{"formula": "ReTeSe", "sg": "P-1", "xc": "r2SCAN+rVV10", "unit-cell volume (Z = 4) [Å³]": 277.8}
{"formula": "K2ThPbSeS3", "sg": "Pm", "xc": "rev-vdW-DF2", "unit-cell volume [Å³]": 231.9, "number of atoms in the cell": 8}
{"formula": "Sc3AsS2", "sg": "Immm", "xc": "MS-PBEl", "cell volume V [Å³]": 227.7, "number of formula units Z": 2}
{"formula": "Ba8Zn7Mo(CO3)8F16", "sg": "Pm", "xc": "r2SCAN", "cell volume (Z = 1) [Å³]": 806.4}
{"formula": "Na4AuIBrCl", "sg": "P2/m", "xc": "PBEsol", "unit cell volume (8 atoms) [Å³]": 213.4}
{"formula": "PtIr3GeSi3", "sg": "Pm", "xc": "PET-OMat-S (machine-learned potential)", "unit cell volume [Å³]": 120.9, "number of formula units Z": 1}
{"formula": "Ga3AsSb2", "sg": "I-4m2", "xc": "PET-OMat-S+D3(BJ) (machine-learned potential)", "unit cell volume (12 atoms) [Å³]": 321.5, "volume per atom [Å³]": 26.79}
{"formula": "Al4Te2SeS", "sg": "Cm", "xc": "PBEsol", "cell volume (16 atoms) [Å³]": 381.2}
{"formula": "Ti4CuAg", "sg": "P4/mmm", "xc": "AM05", "cell volume (Z = 1) [Å³]": 94.34}
{"formula": "La2AgGaTe5", "sg": "Cmc21", "xc": "r2SCAN+rVV10", "conventional cell volume (36 atoms) [Å³]": 1092, "volume per atom [Å³]": 30.33}
{"formula": "2H-aluminum phosphide", "xc": "WC", "unit cell volume (Z = 2) [Å³]": 81.99, "volume per atom [Å³]": 20.50}
{"formula": "Nb2CuZn3", "sg": "P6_3/mmc", "xc": "MACE-MPA-0 (machine-learned potential)", "volume of the conventional unit cell [Å³]": 178.8, "number of atoms in the cell": 12}
{"formula": "InAlN2", "sg": "I-42d", "xc": "PET-OMat-S (machine-learned potential)", "cell volume V [Å³]": 209.0, "number of formula units Z": 4}
{"formula": "RbFeMo2O8", "sg": "P-3m1", "xc": "PBE", "cell volume V (12 atoms) [Å³]": 223.4}
{"formula": "SrTa2N4", "sg": "P2/c", "xc": "r2SCAN+rVV10", "unit cell volume (Z = 2) [Å³]": 204.7, "volume per atom [Å³]": 14.62}
{"formula": "YAlCl6", "sg": "C2", "xc": "r2SCAN+D3(BJ)", "unit-cell volume (Z = 2) [Å³]": 417.2}
{"formula": "B2PAs", "sg": "P-4m2", "xc": "MACE-MPA-0 (machine-learned potential)", "unit-cell volume (Z = 1) [Å³]": 50.86, "volume per atom [Å³]": 12.72}
{"formula": "C18H13Br2Cl", "sg": "C2", "xc": "r2SCAN+rVV10", "volume of the unit cell (136 atoms) [Å³]": 1569}
{"formula": "YCo", "sg": "R-3m", "xc": "r2SCAN+rVV10", "unit cell volume (hexagonal axes, 12 atoms) [Å³]": 270.7}
{"formula": "Mg2SnTe4", "sg": "I-42m", "xc": "SevenNet-l3i5+D3(BJ) (machine-learned potential)", "remark": "doubtful: it relaxed to a cell whose proportions differ from the given one's by over 8%", "unit cell volume (14 atoms) [Å³]": 465.8}
{"formula": "Pd3NiGe2Si2", "sg": "Pm", "xc": "TPSS", "cell volume [Å³]": 118.1, "number of formula units Z": 1}
{"formula": "Cu2(OH)3Cl", "sg": "C2/m", "xc": "r2SCAN", "unit-cell volume (Z = 4) [Å³]": 376.9}
{"formula": "yttrium oxyhydroxide", "sg": "Pmn2_1", "xc": "PBE", "conventional cell volume [Å³]": 94.24, "number of atoms in the cell": 8}
{"formula": "CuSn4", "sg": "Ccce", "xc": "MACE-MPA-0 (machine-learned potential)", "cell volume (Z = 4) [Å³]": 492.8}
{"formula": "Sc3Sb2Te", "sg": "Immm", "xc": "PBEsol", "remark": "doubtful: it relaxed to a cell whose proportions differ from the given one's by over 8%", "unit cell volume [Å³]": 293.3, "number of atoms in the cell": 12}
{"formula": "SnGe3O8", "sg": "C2/m", "xc": "PET-OMat-S+D3(BJ) (machine-learned potential)", "unit-cell volume [Å³]": 246.3, "number of formula units Z": 2, "volume per atom [Å³]": 10.26}
{"formula": "AuCdSb", "sg": "F-43m", "xc": "PET-OMAD-S (machine-learned potential)", "volume of the conventional unit cell (12 atoms) [Å³]": 281.4}
{"formula": "wurtzite silicon carbide", "xc": "LDA", "cell volume [Å³]": 40.83, "number of formula units Z": 2}
{"formula": "Bi4AsTe4I", "sg": "C2/m", "xc": "PET-OMat-S+D3(BJ) (machine-learned potential)", "unit cell volume (20 atoms) [Å³]": 660.6, "volume per atom [Å³]": 33.03}
{"formula": "D022 NbAl3", "sg": "I4/mmm", "xc": "PBEsol", "unit-cell volume [Å³]": 125.2, "number of formula units Z": 2, "volume per atom [Å³]": 15.65}
{"formula": "titanium dioxide", "sg": "Fd-3m", "xc": "LDA", "volume of the conventional unit cell (Z = 8) [Å³]": 567.7, "volume per atom [Å³]": 23.65}
{"formula": "ScIn3N4", "sg": "Pm-3m", "xc": "PBE", "cell volume V [Å³]": 101.7, "number of formula units Z": 1, "volume per atom [Å³]": 12.71}